[r2SCAN + spin-orbit coupling] Cs₇Au₅O₂ (Immm, no. 71), valence-band holes (remark: The undoped crystal's own electrons and holes change the coefficient by 10 μV/K or more up to 10¹⁹ per cm³ at 900 K, and the second set's often at heavier doping and lower temperature too. Those values, of which some even have their sign reversed, hang on the gap, and on giving electrons and holes the same relaxation time. r2SCAN usually makes a gap too narrow. HSE06 gives these bands a gap of 1.71 eV): Seebeck coefficient at 300 K (doping 1e+18 per cm³) = 630 μV/K, Seebeck coefficient at 300 K (doping 1e+19 per cm³) = 431 μV/K, Seebeck coefficient at 300 K (doping 1e+20 per cm³) = 233 μV/K, Seebeck coefficient at 300 K (doping 1e+21 per cm³) = 38 μV/K
[r2SCAN + spin-orbit coupling] Sb₄Se₃ (R3̄m, no. 166), n-type conduction (remark: The undoped crystal's own electrons and holes change the coefficient by 10 μV/K or more up to 10¹⁹ per cm³ at 300 K, up to 10²⁰ at 600 K and up to 10²⁰ at 900 K, and the second set's often at heavier doping and lower temperature too. Those values, of which some even have their sign reversed, hang on the gap, and on giving electrons and holes the same relaxation time. r2SCAN usually makes a gap too narrow. HSE06 gives these bands a gap of 0.04 eV): Seebeck coefficient at 300 K (doping 1e+18 per cm³) = 23 μV/K, Seebeck coefficient at 300 K (doping 1e+19 per cm³) = -158 μV/K, Seebeck coefficient at 300 K (doping 1e+20 per cm³) = -122 μV/K, Seebeck coefficient at 300 K (doping 1e+21 per cm³) = -31 μV/K
[HSE06 + spin-orbit coupling] Ba₃MgTa₂O₉ (P3̄m1, no. 164), n-type conduction: Seebeck coefficient at 300 K (doping 1e+18 per cm³) = -464 μV/K, Seebeck coefficient at 300 K (doping 1e+19 per cm³) = -271 μV/K, Seebeck coefficient at 300 K (doping 1e+20 per cm³) = -121 μV/K, Seebeck coefficient at 300 K (doping 1e+21 per cm³) = -67 μV/K
[r2SCAN + spin-orbit coupling] CaMg₃Si₄O₁₂ (C2, no. 5), n-type conduction: Seebeck coefficient at 300 K (doping 1e+18 per cm³) = -396 μV/K, Seebeck coefficient at 300 K (doping 1e+19 per cm³) = -206 μV/K, Seebeck coefficient at 300 K (doping 1e+20 per cm³) = -65 μV/K
[r2SCAN + spin-orbit coupling] CsOH (Pnma, no. 62), valence-band holes: Seebeck coefficient at 300 K (doping 1e+18 per cm³) = 816 μV/K, Seebeck coefficient at 300 K (doping 1e+19 per cm³) = 618 μV/K, Seebeck coefficient at 300 K (doping 1e+20 per cm³) = 420 μV/K, Seebeck coefficient at 300 K (doping 1e+21 per cm³) = 229 μV/K
[r2SCAN + spin-orbit coupling] Sr2Pd3O8 (R-3m), electrons (remark: The undoped crystal's own electrons and holes change the coefficient by 10 μV/K or more up to 10¹⁸ per cm³ at 600 K and up to 10¹⁹ at 900 K, and the second set's often at heavier doping and lower temperature too. Those values hang on the gap, and on giving electrons and holes the same relaxation time. r2SCAN usually makes a gap too narrow. HSE06 gives these bands a gap of 2.35 eV): Seebeck coefficient at 300 K (doping 1e+18 per cm³) = -721 μV/K, Seebeck coefficient at 300 K (doping 1e+19 per cm³) = -523 μV/K, Seebeck coefficient at 300 K (doping 1e+20 per cm³) = -324 μV/K, Seebeck coefficient at 300 K (doping 1e+21 per cm³) = -127 μV/K
[HSE06 + spin-orbit coupling] Rb2TeI6 (Fm-3m), holes: Seebeck coefficient at 300 K (doping 1e+18 per cm³) = 637 μV/K, Seebeck coefficient at 300 K (doping 1e+19 per cm³) = 439 μV/K, Seebeck coefficient at 300 K (doping 1e+20 per cm³) = 248 μV/K, Seebeck coefficient at 300 K (doping 1e+21 per cm³) = 80 μV/K
[r2SCAN + spin-orbit coupling] Ba₂OBr₂ (Ibam, no. 72), valence-band holes: Seebeck coefficient at 300 K (doping 1e+18 per cm³) = 694 μV/K, Seebeck coefficient at 300 K (doping 1e+19 per cm³) = 496 μV/K, Seebeck coefficient at 300 K (doping 1e+20 per cm³) = 298 μV/K, Seebeck coefficient at 300 K (doping 1e+21 per cm³) = 117 μV/K
[r2SCAN + spin-orbit coupling] BaMg₂Ge₂ (I4/mmm, no. 139), n-type conduction (remark: The undoped crystal's own electrons and holes change the coefficient by 10 μV/K or more up to 10²¹ per cm³ at 300 K, up to 10²¹ at 600 K and up to 10²¹ at 900 K, and the second set's often at heavier doping and lower temperature too. Those values hang on the overlap, and on giving electrons and holes the same relaxation time. r2SCAN can close a real gap. HSE06 gives these bands no gap): Seebeck coefficient at 300 K (doping 1e+18 per cm³) = -1 μV/K, Seebeck coefficient at 300 K (doping 1e+19 per cm³) = -2 μV/K, Seebeck coefficient at 300 K (doping 1e+20 per cm³) = -4 μV/K, Seebeck coefficient at 300 K (doping 1e+21 per cm³) = -35 μV/K
[r2SCAN + spin-orbit coupling] alpha-Mg₂C₃, n-type conduction: Seebeck coefficient at 300 K (doping 1e+18 per cm³) = -490 μV/K, Seebeck coefficient at 300 K (doping 1e+19 per cm³) = -294 μV/K, Seebeck coefficient at 300 K (doping 1e+20 per cm³) = -121 μV/K, Seebeck coefficient at 300 K (doping 1e+21 per cm³) = -30 μV/K
[HSE06 + spin-orbit coupling] CdBeS₂ (P4̄m2, no. 115), valence-band holes: Seebeck coefficient at 300 K (doping 1e+18 per cm³) = 534 μV/K, Seebeck coefficient at 300 K (doping 1e+19 per cm³) = 340 μV/K, Seebeck coefficient at 300 K (doping 1e+20 per cm³) = 167 μV/K, Seebeck coefficient at 300 K (doping 1e+21 per cm³) = 49 μV/K
[r2SCAN + spin-orbit coupling] ZnScRhO₄ (Imma, no. 74), valence-band holes (remark: The undoped crystal's own electrons and holes change the coefficient by 10 μV/K or more up to 10¹⁸ per cm³ at 900 K, and the second set's often at heavier doping and lower temperature too. Those values hang on the gap, and on giving electrons and holes the same relaxation time. r2SCAN usually makes a gap too narrow. HSE06 gives these bands a gap of 2.66 eV): Seebeck coefficient at 300 K (doping 1e+18 per cm³) = 598 μV/K, Seebeck coefficient at 300 K (doping 1e+19 per cm³) = 401 μV/K, Seebeck coefficient at 300 K (doping 1e+20 per cm³) = 214 μV/K, Seebeck coefficient at 300 K (doping 1e+21 per cm³) = 88 μV/K